According to r2SCAN with HSE06 band edges, P_i in chalcopyrite-type zinc silicon diphosphide has an unpaired electron count at charge +2 of 1, an unpaired electron count at charge +1 of 0.00, an unpaired electron count at charge 0 of 1 and an unpaired electron count at charge -1 of 0.00.
According to r2SCAN with HSE06 band edges, Li_Mg in MgBeSe2 (I-42d) (remark: further charges may be stable) has an unpaired electron count at charge 0 of 1 and an unpaired electron count at charge -1 of 0.00.
According to r2SCAN with HSE06 band edges, Ti_Si in disilicon dinitride oxide (Cmc2_1) has an unpaired electron count at charge 0 of 0.00, an unpaired electron count at charge -1 of 1, an unpaired electron count at charge -2 of 0.00 and an unpaired electron count at charge -3 of 1.
According to r2SCAN with HSE06 band edges, Va_Sn in Mg2SnGeN4 (Pmn2_1) (remark: further charges may be stable) has an unpaired electron count at charge +4 of 0.00, an unpaired electron count at charge +3 of 1, an unpaired electron count at charge +2 of 0.00, an unpaired electron count at charge +1 of 1, an unpaired electron count at charge 0 of 0.00 and an unpaired electron count at charge -1 of 3.